{"compound": "3R-CuO2Rh", "system": "temperature: 300", "method": "GGA-PBEsol", "lattice thermal conductivity along the most conductive direction at 300 K from the Boltzmann transport equation with PBEsol [W/m·K]": 63.81, "average lattice thermal conductivity of the isotopically pure crystal at 300 K (BTE, PBEsol) [W/m·K]": 63.96, "τ_4ph⁻¹/τ_tot⁻¹ of heat-carrying modes (300 K, BTE, PBEsol) [%]": 21, "thermal-conductivity-weighted median phonon mean free path Λ_50 at 300 K (Boltzmann transport, PBEsol) [nm]": 75.3}
{"compound": "CoNaO2", "space_group": "P6_3/mmc, hexagonal", "system": "temperature: 300", "method": "GGA-PBEsol", "lattice thermal conductivity along the most conductive direction at 300 K from the Boltzmann transport equation with PBEsol [W/m·K]": 43.59, "average lattice thermal conductivity of the isotopically pure crystal at 300 K (BTE, PBEsol) [W/m·K]": 31.68, "τ_4ph⁻¹/τ_tot⁻¹ of heat-carrying modes (300 K, BTE, PBEsol) [%]": 8, "thermal-conductivity-weighted median phonon mean free path Λ_50 at 300 K (Boltzmann transport, PBEsol) [nm]": 35.3}